First-principles data

Formula & Space group & Functional & Result \\
\hline
triclinic AgSbH$_2$F$_8$ & P-1, no. 2 & r2SCAN+rVV10 & H 1s orbital occupancy per atom 0.2; mean energy of the filled hydrogen 1s states measured from the valence band edge -7.45 eV; F 2p orbital occupancy per atom 5.6; mean energy of the filled fluorine 2p states measured from the valence band edge -4.12 eV \\
orthorhombic PtP$_2$ & Pnnm, no. 58 & DFT (r2SCAN) & Pt 5d orbital occupancy per atom 8.6; mean energy of the filled platinum 5d states measured from the valence band edge -5.29 eV; P 3p orbital occupancy per atom 3.5; mean energy of the filled phosphorus 3p states measured from the valence band edge -4.84 eV \\
orthorhombic In$_2$NpSbO$_8$ & Cmmm, no. 65 & DFT (r2SCAN) & O 2p orbital occupancy per atom 4.8; mean energy of the filled oxygen 2p states measured from the valence band edge -3.33 eV \\
hexagonal FrAs$_4$O$_6$Br & P6/mmm, no. 191 & r2SCAN+rVV10 & As 4s orbital occupancy per atom 1.4; mean energy of the filled arsenic 4s states measured from the valence band edge -7.40 eV; As 4p orbital occupancy per atom 1.7; mean energy of the filled arsenic 4p states measured from the valence band edge -4.42 eV; O 2p orbital occupancy per atom 4.9; mean energy of the filled oxygen 2p states measured from the valence band edge -3.88 eV \\